First-principles data

Formula	Symmetry	Theory	Result
zirconium vanadium sulfide (Zr$_{3}$VS$_{8}$)	R$\bar{3}$m	r2SCAN+rVV10	NN V–S separation 2.43 Å; NN Zr–S separation 2.54 Å
Y10Sb3Se7	C2/m	r2SCAN+rVV10	NN Y–Se separation 2.87 Å; NN Y–Sb separation 2.96 Å